- In5GaSb6 (P2), neutral Ga-on-In antisite (site 3 of 3), 24-atom cell: DFT (r2SCAN) calculated energy of the lowest unoccupied state relative to the highest occupied state 0.000 eV
- tetragonal Cd2Hg3Zn3Te8 (P-4, No. 81): GAM calculated energy of the lowest unoccupied state relative to the highest occupied state 0.015 eV
- akimotoite (MgSiO3) (R-3), Cr substituting for Si, 1 in 8: hybrid DFT (HSE06) calculated energy of the lowest unoccupied state relative to the highest occupied state 2.663 eV, total magnetic moment per cell 2 Bohr magnetons, largest local magnetic moment (spin contribution) 1.999 Bohr magnetons
- CsRbCd2Sb2 (P-3m1), Bi substituting for Sb, 1 in 8: MS1 calculated energy of the lowest unoccupied state relative to the highest occupied state 0.000 eV